Calculated properties

| formula | symmetry | method | result |
|---|---|---|---|
| hexagonal MoVN2 | P-6m2 | MACE-MPA-0 (machine-learned potential) | unit cell volume 37.58 Å³; number of atoms in the cell 4 |
| tetragonal Al2BaPo4 | I422 | HSE06 hybrid DFT | unit cell volume (14 atoms) 536.3 Å³ |
| tetragonal CaC2 | I4/mmm | DFT (PBEsol) | unit cell volume 92.40 Å³; number of atoms in the cell 6 |
| hexagonal Rh3Nb | P63/mmc | DFT-LDA | unit cell volume 112.2 Å³; number of formula units Z 2; volume per atom 14.03 Å³ |
| cubic ZnAuNiPd | F-43m | DFT (PBEsol) | unit cell volume 219.1 Å³; number of atoms in the cell 16 |
| tetragonal AlCoRu2 | P4/mmm | r2SCAN meta-GGA | unit cell volume (Z = 1) 51.81 Å³ |
| trigonal Cu2PbSiSe4 | P3121 | r2SCANh | unit cell volume (Z = 3) 563.0 Å³ |
| rhombohedral InZn2S4 | R-3m | r2SCAN+rVV10 | unit cell volume (hexagonal axes) 429.2 Å³; number of atoms in the cell 21; volume per atom 20.44 Å³ |
| zinc-blende BeS | F-43m | r2SCAN+rVV10 | unit cell volume (Z = 4) 114.6 Å³ |
| cubic perovskite PbRbCl3 | - | WC | unit cell volume (Z = 1) 179.7 Å³ |
| rhombohedral CrLi2O4 | R-3 | r2SCAN+U | unit cell volume (hexagonal axes, Z = 18) 1569 Å³ |
| monoclinic Ta2ZrC2 | C2/c | r2SCAN meta-GGA | unit cell volume 273.6 Å³; number of atoms in the cell 20 |
| hexagonal Mg6Ca3Ge2Si3 | P63/m | r2SCAN meta-GGA | unit cell volume (Z = 2) 609.6 Å³ |
| monoclinic KB3O5 | Cc | r2SCAN meta-GGA | unit cell volume (Z = 4) 490.0 Å³; volume per atom 13.61 Å³ |
| chalcopyrite GaCuSe2 | - | WC | unit cell volume 354.9 Å³; number of formula units Z 4; volume per atom 22.18 Å³ |
| 2H-MoTe2 | - | r2SCAN+rVV10 | unit cell volume 154.1 Å³; number of atoms in the cell 6 |
| rhombohedral Al2Ga2Co3 | R-3m | PET-OMat-S (machine-learned potential) | unit cell volume (hexagonal axes) 274.8 Å³; number of atoms in the cell 21 |
| cubic Sb | Fm-3m | PET-OMat-S (machine-learned potential) | unit cell volume (4 atoms) 109.6 Å³ |
| tetragonal Ga4RhLaSiGe | P4mm | DFT-LDA | unit cell volume (Z = 1) 143.4 Å³ |
| Sr2LaNb4SbO8 | P21/m | r2SCAN meta-GGA | unit cell volume (Z = 2) 498.2 Å³ |
| Hf3Ru6In2Ga | Immm | r2SCAN meta-GGA | unit cell volume (24 atoms) 386.3 Å³; volume per atom 16.10 Å³ |
| monoclinic In5Pd7 | C2/m | r2SCAN meta-GGA | unit cell volume (Z = 2) 409.0 Å³; volume per atom 17.04 Å³ |
| AlSbO4 | P-421m | CHGNet 0.3.0 (machine-learned potential) | unit cell volume (Z = 2) 128.6 Å³ |
| orthorhombic Zr2LuKO6 | Pmm2 | r2SCAN meta-GGA | unit cell volume (Z = 1) 146.5 Å³ |
| tetragonal SnTi2O6 | P42/mnm | r2SCAN meta-GGA | unit cell volume 197.3 Å³; number of formula units Z 2 |
| BTeS | P-1 | rVV10 | unit cell volume 155.4 Å³; number of formula units Z 2 |
| monoclinic Ba6P2I3Br | C2/m | r2SCAN+rVV10 | unit cell volume 933.8 Å³; number of formula units Z 2 |
| AuI | P42/ncm | PET-OMat-S+D3(BJ) (machine-learned potential) | unit cell volume (8 atoms) 250.2 Å³ |
| Si | - | SevenNet-l3i5 (machine-learned potential) | unit cell volume (8 atoms) 163.4 Å³ |
| trigonal BAlN2 | P3m1 | DFT (PBEsol) | unit cell volume (Z = 4) 131.1 Å³ |
| hexagonal Mo3NbAl8N16H8 | P63/mmc | r2SCAN meta-GGA | unit cell volume (72 atoms) 691.9 Å³; volume per atom 9.610 Å³ |
| orthorhombic C12H18F4O6 | P21212 | r2SCAN+rVV10 | unit cell volume 706.4 Å³; number of atoms in the cell 80 |